Simulation summary

1. CuHg2InSe4 (Cm): HSE calculated band gap 0.24 eV
2. amorphous W33Ni25P25B17: r²SCAN (remark: a learned potential made the glass; this method failed its lab check) total thermal conductivity (600 K) 7.39 W/(m K)
3. Ag6CdGe (P4/mmm): HSE volume 18.0 Å³ per atom
4. Sc3CrO6 (R-3): r2SCAN+U calculated least direct gap 3.26 eV
5. RuAl on 6H-SiC(0001): r2SCAN with HSE06 band edges (remark: this method failed its lab check) electron barrier 1.34 eV, hole barrier 1.57 eV
6. Ba2MnNpS5 (Cmc2_1): r2SCAN+rVV10 electron mass (along a) 4.9 m_e, electron mass (along c) 22 m_e, electron mass (along b) 35 m_e
7. ZrS3 (zirconium trisulfide) (Cmcm): r2SCAN+rVV10 and r2SCAN electron Frohlich coupling 0.707, electron polaron binding 27 meV, electron polaron mass 0.91 m_e, hole Frohlich coupling 1.03, hole polaron binding 40 meV, mean longitudinal polar phonon 38 meV
8. AuIn8Sn2 (C2/m): r²SCAN permittivity at 633 nm (ε1) -33, permittivity at 633 nm (ε2) 23
9. NaCaPuBr6 (P-31c): HSE calculated least direct gap 3.50 eV
10. CaB12 (Fm-3m): r²SCAN volume 8.1 Å³ per atom
11. Ti4Ni3Pd2 (C2/m): r²SCAN elastic constant (C11) 253 GPa, elastic constant (C12) 142 GPa, elastic constant (C13) 127 GPa, elastic constant (C22) 200 GPa, elastic constant (C23) 162 GPa, elastic constant (C33) 218 GPa
12. MgInAlS4 (Imma): vdW-DF3-opt2 calculated band gap 1.06 eV